Calculated properties

## RbNaCu2I4 in I222
r2SCAN+rVV10 results
energy above hull: 89 meV/atom
cohesive energy: 2.81 eV/atom
density: 4.21 g/cm³
formation energy with spin-orbit coupling: -0.790 eV/atom